Simulation summary

Q: What does PET-OMAD-S (machine-learned potential) give for PbCdSTe (P3m1)?
A: The frequency of the lowest Γ-point optical mode (negative values denote imaginary frequencies) is 14.19 cm^-1.